Calculated properties

Ni(IO3)2·2H2O [Pbca] was studied in r²SCAN+rVV10, where its E above hull equals 0.0 meV/atom, its cohesive energy Ec equals 3.44 eV per atom, its ρ equals 4.18 g/cc and its heat of formation with spin-orbit effects included equals -0.772 eV per atom. In the lab, it shows a density of 4.01 g/cm³ (β, 298 K, pycnometry in toluene) and a formation enthalpy of -263.9 kcal/mol for Ni(IO3)2(H2O)2 (β, 298 K).
Li4SnSb2 [R-3m] was studied in DFT-r2SCAN, where its E above hull equals 63 meV/atom, its cohesive energy Ec equals 2.60 eV per atom, its ρ equals 4.19 g/cc and its heat of formation with spin-orbit effects included equals -0.506 eV per atom.
CuHgH2F6 [P21/c] was studied in DFT-r2SCAN, where its E above hull equals 41 meV/atom, its cohesive energy Ec equals 3.09 eV per atom, its ρ equals 5.21 g/cc and its heat of formation with spin-orbit effects included equals -1.650 eV per atom.
sodium zinc orthophosphate (NaZnPO4) [P21/c] was studied in DFT-r2SCAN, where its E above hull equals 0.0 meV/atom, its cohesive energy Ec equals 4.75 eV per atom and its ρ equals 3.19 g/cc.
Within r²SCAN+rVV10, silicon monophosphide (SiP) [R-3m] is found to have an E above hull of 0.0 meV/atom, a cohesive energy Ec of 4.35 eV per atom and a ρ of 2.39 g/cc. Experiment gives SiP (Cmc21) a density of 2.4 g/cm³ (powder).
AcNa2RbCl6 [R3] was studied in r²SCAN+rVV10, where its E above hull equals 88 meV/atom, its cohesive energy Ec equals 3.92 eV per atom, its ρ equals 3.22 g/cc and its heat of formation with spin-orbit effects included equals -2.436 eV per atom.
Within r²SCAN+rVV10, elpasolite ErNaCs2Cl6 (remark: 4f levels left out) is found to have an E above hull of 0.0 meV/atom and a ρ of 3.74 g/cc.
copper(II) hexafluorozirconate (CuZrF6) [I4/mmm] was studied in r²SCAN+U, where its E above hull equals 43 meV/atom and its ρ equals 3.43 g/cc.
BZBP (Ba3ZnB5O10(PO4)) [Pmn21] was studied in DFT-r2SCAN, where its E above hull equals 0.0 meV/atom, its cohesive energy Ec equals 6.23 eV per atom and its ρ equals 4.32 g/cc.
Within r²SCAN+rVV10, BaCaBiI [R-3m] is found to have an E above hull of 34 meV/atom, a cohesive energy Ec of 3.57 eV per atom, a ρ of 4.97 g/cc and a heat of formation with spin-orbit effects included of -1.442 eV per atom.
CaIBr [P21/m] was studied in r²SCAN+rVV10, where its E above hull equals 9 meV/atom, its cohesive energy Ec equals 3.78 eV per atom, its ρ equals 3.68 g/cc and its heat of formation with spin-orbit effects included equals -2.053 eV per atom.
Within r²SCAN+rVV10, AuCs4IBr2 [P2/m] is found to have an E above hull of 66 meV/atom, a cohesive energy Ec of 2.91 eV per atom, a ρ of 4.28 g/cc and a heat of formation with spin-orbit effects included of -1.474 eV per atom.
thenardite (anhydrous sodium sulfate) was studied in DFT-r2SCAN, where its E above hull equals 0.0 meV/atom, its cohesive energy Ec equals 4.32 eV per atom and its ρ equals 2.70 g/cc. Experimentally, it has a cohesive energy of 2877.2 kJ/mol (enthalpy of atomisation at 298.15 K) and a density of 2.664 g/cm³ (thenardite).
Within r²SCAN+rVV10, ZnCeFrTe3 [Cmcm] is found to have an E above hull of 0.0 meV/atom, a ρ of 5.84 g/cc and a heat of formation with spin-orbit effects included of -1.281 eV per atom.
Within r²SCAN+U, Fe6OF11 [P1] is found to have an E above hull of 22 meV/atom and a ρ of 4.30 g/cc.
VMg3O4 [Pm-3m] was studied in r²SCAN+U, where its E above hull equals 18 meV/atom and its ρ equals 4.08 g/cc.